Simulation summary

Within r²SCAN with HSE06 band edges, a Mo_Y center in Y2MoO12Se3 (space group P-1, No. 2) (most favourable growth environment for this defect, position 2i, (x, y, z) = (0.2, 0.18, 0.17)) is found to have a defect formation energy E^f for a mid-gap Fermi level of 2.70 eV.
Within r²SCAN with HSE06 band edges, a Vac_Lu center in Na2LuMoO8P (space group Ibca, No. 73) (at the allowed chemical potentials that minimize its formation energy) (remark: further charges may be stable) is found to have a defect formation energy E^f for a mid-gap Fermi level of 2.59 eV.
A Sb_i center in ordered GaSb0.125As0.875 (space group F-43m, No. 216) (at the allowed chemical potentials that minimize its formation energy) was studied in r²SCAN with HSE06 band edges, where its defect formation energy E^f for a mid-gap Fermi level equals 3.83 eV.
Within r²SCAN+rVV10 with HSE06 band edges, Er on In's site in In3AlSb4 (space group I-42m) (site 2a at 0 0 0, in the growth that favours it most) is found to have a defect formation energy E^f for a mid-gap Fermi level of 1.61 eV.
Within r²SCAN with HSE06 band edges, a S_F center in α-aluminum trifluoride (at the allowed chemical potentials that minimize its formation energy) (remark: further charges may be stable) is found to have a defect formation energy E^f for a mid-gap Fermi level of 2.92 eV.
Within r²SCAN+rVV10 with HSE06 band edges, a F_I center in scandium triiodide (space group R-3, No. 148) (at the allowed chemical potentials that minimize its formation energy) is found to have a defect formation energy E^f for a mid-gap Fermi level of 0.51 eV.
Within r²SCAN with HSE06 band edges, a Li_Zn center in spinel zinc gallate (space group Fd-3m, No. 227) (at the allowed chemical potentials that minimize its formation energy) is found to have a defect formation energy E^f for a mid-gap Fermi level of 0.89 eV.
A Se_P center in SrPTe3 (space group P21/c, No. 14) (at the allowed chemical potentials that minimize its formation energy) was studied in r²SCAN+rVV10 with HSE06 band edges (remark: further charges may be stable), where its defect formation energy E^f for a mid-gap Fermi level equals 1.84 eV.
Within r²SCAN+rVV10 with HSE06 band edges, a Li_Hg center in ordered Mg0.25Hg0.75S (space group P-43m, No. 215) (at the allowed chemical potentials that minimize its formation energy) is found to have a defect formation energy E^f for a mid-gap Fermi level of 0.37 eV.
A N_O center in WMg3O6 (space group R-3, No. 148) (18f (0.02, 0.19, 0.89), growth conditions giving the lowest defect formation energy) was studied in r²SCAN with HSE06 band edges (remark: further charges may be stable), where its defect formation energy E^f for a mid-gap Fermi level equals 2.43 eV.
A Sr_i center in B1 strontium sulphide (at the allowed chemical potentials that minimize its formation energy) was studied in r²SCAN+rVV10 with HSE06 band edges (remark: further charges may be stable), where its defect formation energy E^f for a mid-gap Fermi level equals 2.08 eV.
A Zn_Cu center in AlZn2CuS4 (space group I-42m, No. 121) (at the allowed chemical potentials that minimize its formation energy) was studied in r²SCAN with HSE06 band edges (remark: further charges may be stable), where its defect formation energy E^f for a mid-gap Fermi level equals 0.41 eV.
Within r²SCAN with HSE06 band edges, a Ni_Mg center in antifluorite dimagnesium carbide (at the allowed chemical potentials that minimize its formation energy) (remark: further charges may be stable) is found to have a defect formation energy E^f for a mid-gap Fermi level of 2.04 eV.
A Co_Sc center in ScCuSrSe2S (space group Cmcm, No. 63) (at the allowed chemical potentials that minimize its formation energy) was studied in r²SCAN with HSE06 band edges, where its defect formation energy E^f for a mid-gap Fermi level equals 0.87 eV.
Within r²SCAN+rVV10 with HSE06 band edges, a Vac_Te center in Bi2GeTe4 (space group R-3m, No. 166) (Wyckoff position 6c at (0, 0, 0.13), growth conditions giving the defect its lowest formation energy) (remark: further charges may be stable) is found to have a defect formation energy E^f for a mid-gap Fermi level of 1.50 eV.